Simulation summary

## C3Ge3Si4 (space group Imm2)
GFN1-xTB (tight binding) results
unit-cell volume: 323.0 Å³
number of formula units Z: 2
volume per atom: 16.15 Å³